DFT results

At the r2SCAN+rVV10 level, Rb2KNaBr4 [P2/m] shows a mean net atomic charge of Rb from Bader analysis of 0.83 e, a mean net atomic charge of K from Bader analysis of 0.83 e, a mean net atomic charge of Na from Bader analysis of 0.89 e and a mean net atomic charge of Br from Bader analysis of -0.85 e.
At the r2SCAN+U level, V3P6O20 [C2221] shows a mean net atomic charge of V from Bader analysis of 2.17 e, a mean net atomic charge of P from Bader analysis of 3.89 e and a mean net atomic charge of O from Bader analysis of -1.49 e.
At the r²SCAN level, EuGa3(BO3)4 [C2] shows a mean net atomic charge of Eu from Bader analysis of 2.17 e, a mean net atomic charge of Ga from Bader analysis of 2.09 e, a mean net atomic charge of B from Bader analysis of 2.43 e and a mean net atomic charge of O from Bader analysis of -1.51 e.
According to r²SCAN, Nb5Zn [P4/mmm] has a mean net atomic charge of Nb from Bader analysis of 0.14 e and a mean net atomic charge of Zn from Bader analysis of -0.70 e.